Simulation summary

With PET-OMAD-S (machine-learned potential), we obtain for Al5 Ga3 N7 P1 (space group P3m1, No. 156) a conventional cell volume (16 atoms) of 186.7 Å³. Calculations on Au2 Br6 V1 (space group C2/c, No. 15) with r2SCAN+U+rVV10 yield a unit cell volume of 1018 Å³ and a number of formula units Z of 4.